r2SCAN predicts that CaHfN2 (space group No. 129) has a unit-cell volume (8 atoms) of 125.6 Å³.
GFN1-xTB (tight binding) predicts that GaAlAs2 (space group No. 160) has a volume of the unit cell (hexagonal axes, 24 atoms) of 547.8 Å³.